crystal, space group, system, theory, remark, result
chalcopyrite ZnSiAs2, I-42d, "Li on Zn's site, in the growth that favours it most", r2SCAN with HSE06 band edges, -, formation energy with Fermi level at valence band top (charge 0) 0.90 eV; formation energy with Fermi level at valence band top (charge -1) 0.93 eV
tetragonal ZnCaSb2, "I4/mmm, tetragonal", -, r²SCAN, -, energy of formation -0.61 eV per atom
Pt3P2, C2/c, -, r²SCAN, -, states at the Fermi level per eV per atom of its element (Pt 5d) 0.20; states at the Fermi level per eV per atom of its element (P 3p) 0.21
cubic CoNb7, "Pm-3, cubic", -, r²SCAN, -, volume 17.3 Å³ per atom
ZnV2O6, Pbcn, "O vacancy, site 8d at 0.08 0.12 0.6", r2SCAN with HSE06 band edges, further charges may be stable, zero phonon line (hole capture at charge +1) 2.68 eV; relaxation energy (hole capture at charge +1) 0.73 eV; mean phonon energy (hole capture at charge +1) 73 meV; lower bound on the Huang Rhys factor (hole capture at charge +1) 10.1; classical barrier to nonradiative capture (hole capture at charge +1) 1.28 eV; emission peak if radiative (hole capture at charge +1) 1.94 eV
orthorhombic MnMgSb, "Pnma, orthorhombic", -, r²SCAN, -, volume 21.0 Å³ per atom
C, Fd-3m, In on C's site, HSE, -, transition level above valence band (+1/0) 0.76 eV; transition level below conduction band (+1/0) 4.54 eV; transition level above valence band (0/-1) 1.62 eV; transition level below conduction band (0/-1) 3.68 eV
Sr-åkermanite (MgSr2Si2O7), -, T = 600 K, r²SCAN, -, lattice thermal conductivity (a) 2.1 W/(m K); lattice thermal conductivity (b) 2.1 W/(m K); lattice thermal conductivity (c) 1.3 W/(m K)
monoclinic Dy2TbRb3O6, "C2/m, monoclinic", -, r²SCAN, -, mean electron mass 0.58 electron masses
LiAg2ZnCl6, P1, -, r²SCAN, -, width of hyperbolic range 0.35 eV; mean interband ε2 from 800 to 2500 nm 1.4
trigonal In6N3PAs2, "P31m, trigonal", 6 GPa, GGA-PBEsol, -, lowest optical phonon at the zone centre (negative if imaginary) 39.18 cm⁻¹
tetragonal AlAu14Mg, "P4/mmm, tetragonal", -, r²SCAN, -, density of states within about 0.4 eV of the Fermi level 0.304 states/eV per atom
rhombohedral Bi3Ba8SbBr4, "R-3m, rhombohedral", -, r2SCAN+rVV10, -, "electrons per atom (filled shells, Sb 5s) 1.8; band centre from the valence band top (filled shells, Sb 5s) -7.45 eV; electrons per atom (filled shells, Sb 5p) 5.0; band centre from the valence band top (filled shells, Sb 5p) -0.63 eV; electrons per atom (filled shells, Br 4p) 5.8; band centre from the valence band top (filled shells, Br 4p) -4.46 eV"
monoclinic Ga2In3AsSb4, "C2, monoclinic", "Si substituting for Ga (site 2 of 2), 1 out of 6", r²SCAN, -, lattice constant a 6.312 Å; lattice constant b 31.53 Å; lattice constant c 4.447 Å; mean distance from the doped site to its 4 nearest neighbours 2.650 Å; change in volume per atom 0.407 %
B2 AlGd, -, -, r²SCAN, "metallic, and in good metals electrons carry most of the heat", bulk over shear modulus 1.79; longitudinal sound speed 4.14 km/s; transverse sound speed 2.34 km/s; mean sound speed 2.61 km/s; Debye temperature 269 K; minimum lattice thermal conductivity 0.59 W/(m K)
monoclinic V3CuO8, "Cm, monoclinic", -, PBEsol+U, without LO-TO splitting, top optical phonon 1029 cm⁻¹
monoclinic SnPbS2, "P2_1/m, monoclinic", -, M06-HF, -, theoretical smallest direct gap 5.605 eV
hexagonal In2ZnS4, "P-3m1, trigonal", "Pb substituting for In (6-fold site), 1 out of 12", optB86b-vdW, doubtful, theoretical gap between filled and empty levels 0.000 eV
orthorhombic SbO2, "Pna2_1, orthorhombic", -, r²SCAN, -, vibrational free energy (50 K) 67 meV/atom; vibrational free energy (100 K) 66 meV/atom; vibrational free energy (200 K) 56 meV/atom; vibrational free energy (298 K) 40 meV/atom; vibrational free energy (600 K) -47 meV/atom; vibrational free energy (1000 K) -217 meV/atom
monoclinic FeMnOTe, "P2_1/m, monoclinic", -, r²SCAN, -, vibrational free energy (50 K) 39 meV/atom; vibrational free energy (100 K) 34 meV/atom; vibrational free energy (200 K) 15 meV/atom; vibrational free energy (298 K) -13 meV/atom; vibrational free energy (600 K) -143 meV/atom; vibrational free energy (1000 K) -372 meV/atom
monoclinic Zn5CdS4Te2, "Cm, monoclinic", -, AM05, -, theoretical band gap 0.94 eV
orthorhombic ZnCuY3, "Cmcm, orthorhombic", -, r²SCAN, -, bulk modulus 60 GPa
tetragonal Au2Mn, "I4/mmm, tetragonal", -, r²SCAN, -, volume 16.7 Å³ per atom
trigonal NbBaSbO6, "P-31c, trigonal", Ba monovacancy, r2SCAN with HSE06 band edges, further charges may be stable, transition level above valence band (-1/-2) 1.46 eV; transition level below conduction band (-1/-2) 2.75 eV